Simulation summary

1. Ni4LiO5 (C2/m): DFT-r2SCAN net moment 0.00 μB/formula unit
2. MnV6Ge (Pmna): DFT-r2SCAN net moment 0.26 μB/formula unit
3. As4TeSe5 (P1): r2SCAN+rVV10 net moment 0.00 μB/formula unit
4. MnFe3Ni12 (P4/mmm): DFT-r2SCAN (remark: another spin order may be lower) net moment 21.54 μB/formula unit
5. Al3Au2Y (C2/m): DFT-r2SCAN net moment 0.00 μB/formula unit
6. AgS (R-3m): r2SCAN+rVV10 net moment 0.00 μB/formula unit
7. AsTeS2 (P1): r2SCAN+rVV10 net moment 0.00 μB/formula unit
8. TaTe3 (P6_3/mcm): r2SCAN+rVV10 net moment 0.00 μB/formula unit